First-principles data

r2SCAN predicts that orthorhombic ZrMnAl in Imma has a magnetic moment per atom of 0.80 μB per atom.